Calculated properties

[GGA-PBEsol] rocksalt USb: conventional cell volume = 226.0 Å³, number of atoms in the cell = 8
[r²SCAN0] cubic perovskite KMgCl3: unit cell volume (5 atoms) = 121.4 Å³, volume per atom = 24.28 Å³